Compound	Symmetry	Method	Result
delta-HfN	-	CHGNet 0.3.0 (machine-learned potential)	unit cell volume (Z = 4) 93.10 Å³
Ta$_8$Sb	I4/mmm	hybrid DFT (HSE06)	volume of the unit cell 331.9 Å³; number of formula units Z 2